Calculated properties

compound & symmetry & method & remark & result \\
\hline
lithium copper tantalum sulfide (LiCuTa₂S₄) & R3̄m & r2SCAN meta-GGA & - & volume of the unit cell (hexagonal axes, 24 atoms) 401.0 Å³; volume per atom 16.71 Å³ \\
Sc-Co-Ga compound Sc₅CoGa₄ & P4/mmm & SevenNet-l3i5 (machine-learned potential) & - & volume of the conventional unit cell (Z = 1) 182.0 Å³ \\
Ge4Si & I-4m2 & PET-MAD-S 1.6 (machine-learned potential) & - & volume of the unit cell 446.1 Å³; number of formula units Z 4 \\
Cu₂CdSiSSe₃ & Cm & r²SCAN+rVV10 & - & cell volume V (16 atoms) 339.5 Å³ \\
yttrium gold copper oxide (YAu₂Cu₃O₆) & C2/m & r2SCAN meta-GGA & - & unit-cell volume (24 atoms) 359.2 Å³; volume per atom 14.97 Å³ \\
GeNH6F & R3m & PET-OMAD-S+D3(BJ) (machine-learned potential) & - & cell volume V (hexagonal axes) 264.7 Å³; number of formula units Z 3; volume per atom 9.803 Å³ \\
K₂PdClBr₃ & Amm2 & BLYP & - & unit cell volume (Z = 2) 507.4 Å³; volume per atom 36.24 Å³ \\
Ti-W compound Ti₃W & Fm3̄m & r2SCAN meta-GGA & - & unit cell volume (Z = 4) 264.3 Å³ \\
cesium palladium selenide (Cs₂PdSe₂) & Immm & MS1 & - & cell volume 334.6 Å³; number of atoms in the cell 10 \\
V-Mn-Ru compound V₂MnRu₃ & P4/mmm & PET-OMat-S (machine-learned potential) & not the ground state & unit cell volume 82.12 Å³; number of atoms in the cell 6; volume per atom 13.69 Å³ \\
sodium aluminum thorium oxide (NaAlThO₄) & I4mm & r2SCAN meta-GGA & - & cell volume V (14 atoms) 163.2 Å³; volume per atom 11.66 Å³ \\
WB4 & Immm & r2SCAN meta-GGA & - & unit cell volume (10 atoms) 85.39 Å³ \\
NaLiNb2O6 & R3 & AM05 & - & conventional cell volume (hexagonal axes) 345.3 Å³; number of formula units Z 3; volume per atom 11.51 Å³ \\
YInSTe & R3m & r2SCAN meta-GGA & - & unit-cell volume (hexagonal axes) 368.2 Å³; number of formula units Z 3 \\
potassium silver iron fluoride (K₂AgFeF₆) & Fm3̄m & r²SCAN+U & - & unit-cell volume (40 atoms) 630.8 Å³; volume per atom 15.77 Å³ \\
Sr₄PN₃ & Cm & GGA-PBEsol & - & unit cell volume 380.5 Å³; number of atoms in the cell 16 \\
δ-WN & P6̄m2 & vdW-DF3-opt2 & - & volume of the conventional unit cell 20.48 Å³; number of atoms in the cell 2; volume per atom 10.24 Å³ \\
ZrNbGeS₆ & P3m1 & DFT-LDA & - & cell volume 168.9 Å³; number of atoms in the cell 9; volume per atom 18.76 Å³ \\
potassium rhodium palladium carbide (K₄RhPdC₄) & P3̄m1 & r²SCAN+rVV10 & - & unit-cell volume (10 atoms) 236.6 Å³; volume per atom 23.66 Å³ \\
Co-Pt-Pd compound Co₆PtPd & P4/mmm & GGA-PBEsol & - & cell volume V 93.14 Å³; number of atoms in the cell 8; volume per atom 11.64 Å³ \\
MoPt3Ni & C2/c & r2SCAN meta-GGA & - & volume of the conventional unit cell 287.5 Å³; number of atoms in the cell 20 \\
Ti-Zn-Al compound Ti₆ZnAl & Pm3̄ & GGA-PBEsol & - & volume of the conventional unit cell (8 atoms) 126.6 Å³ \\
zirconium ruthenium silicide (Zr₂RuSi₂) & Immm & TM & - & volume of the unit cell 165.3 Å³; number of atoms in the cell 10 \\
white P & P1̄ & r²SCAN+rVV10 & - & unit-cell volume (24 atoms) 625.4 Å³ \\